- Fe4Al13 with 1/8 of the Fe sublattice occupied by Pt: r2SCAN meta-GGA volume change on formation from the elements -5.77 %, formation enthalpy ΔHf -0.253 eV/atom, decomposition energy (compound minus competing phases) 0.0013 eV/atom
- NiSn with 3/10 of the Ni sublattice occupied by Pt: r2SCAN meta-GGA volume change on formation from the elements -8.74 %, formation enthalpy ΔHf -0.399 eV/atom, decomposition energy (compound minus competing phases) -0.0070 eV/atom
- AuSn2 with 5/16 of the Sn sublattice occupied by In: r2SCAN meta-GGA volume change on formation from the elements 3.97 %, formation enthalpy ΔHf -0.181 eV/atom, decomposition energy (compound minus competing phases) 0.034 eV/atom
- CuBi with 2/12 of the Cu sublattice occupied by Ni: r2SCAN meta-GGA volume change on formation from the elements -8.04 %, formation enthalpy ΔHf 0.0708 eV/atom, decomposition energy (compound minus competing phases) 0.070 eV/atom
- stoichiometric Pt3In2: r2SCAN meta-GGA volume change on formation from the elements -4.19 %, formation enthalpy ΔHf -281.0 kJ/mol, decomposition energy (compound minus competing phases) -29.0 kJ/mol, modulus of elasticity in tension 166 GPa, bulk modulus of elasticity 144 GPa, modulus of rigidity (G) 64 GPa
- AuPb3 co-doped with Zn (3 of 8 Au sites) and Al (10 of 24 Pb sites): r2SCAN meta-GGA (remark: it fails the test of stability) volume change on formation from the elements 7.89 %, formation enthalpy ΔHf -0.00637 eV/atom, decomposition energy (compound minus competing phases) 0.22 eV/atom
- Ni5Sb2 co-doped with Fe (6 of 20 Ni sites) and In (3 of 8 Sb sites): r2SCAN meta-GGA (remark: it fails the test of stability) volume change on formation from the elements -15.3 %, formation enthalpy ΔHf -0.0204 eV/atom, decomposition energy (compound minus competing phases) 0.17 eV/atom
- CuGa2 co-doped with Zn (1 of 7 Cu sites) and In (3 of 14 Ga sites): r2SCAN meta-GGA volume change on formation from the elements -6.71 %, formation enthalpy ΔHf -0.0312 eV/atom, decomposition energy (compound minus competing phases) 0.038 eV/atom